Calculated properties

Task: estimate the r2SCAN+rVV10 result for monoclinic C4H3AgN2O [P21/c, no. 14].
Answer: rms displacement u_rms of H along [100] at T = 298 K 0.201 Å, rms displacement of H along the b axis at 298 K 0.186 Å and √⟨u_c²⟩ of H at 298 K 0.178 Å

Q: What does r2SCAN+rVV10 give for triclinic C8H8AgN3O3 [P-1, no. 2]?
A: The ratio of bulk modulus to shear modulus is 3.29, the speed of longitudinal sound waves is 3.71 km/s, the shear-wave speed cs is 1.72 km/s, the average sound velocity is 1.94 km/s, the ΘD is 272 K and the minimum lattice thermal conductivity is 0.88 W m-1 K-1.